DFT results

nickel orthophosphate (Ni3(PO4)2) in P2_1/c, No. 14 by r²SCAN+U (remark: the crystal is unstable) => energy to give off O2 5.06 eV per molecule